crystal  symmetry  functional  result
FeLi₄SbO₆  C2  r2SCAN+U, with PBEsol+U's ε∞  highest piezoelectric coupling k² for thickness-longitudinal vibration 0.0 %; piezoelectric voltage coefficient g33 along the direction of its maximum 7.4 mV m/N; (e31,f²/ε)_max 0.1 GPa; maximum thickness-shear electromechanical coupling coefficient k² 0.1 %
ordered Sc₀.₂₅Ga₀.₇₅N  Cm  DFT (r2SCAN)  highest piezoelectric coupling k² for thickness-longitudinal vibration 3.4 %; largest d33 over all crystal orientations 5.7 pC/N; maximum longitudinal piezoelectric stress coefficient 1.02 C m⁻²; highest e31,f of a substrate-clamped film 0.92 C m⁻²; piezoelectric voltage coefficient g33 along the direction of its maximum 50.5 mV m/N; (e31,f²/ε)_max 7.8 GPa